{"compound": "interstitial F at the Al(001)/Ge(001) interface", "system": "1.55×10¹⁴ per cm²", "method": "r2SCAN meta-GGA", "remark": "another sort of site lies lower; a lone dopant may differ; an idealized interface; this method failed its lab check", "partitioning energy (bulk Al minus bulk Ge) [eV]": -0.70, "electron barrier change due to interface doping, ΦBn(doped) − ΦBn(clean) [eV]": 0.02}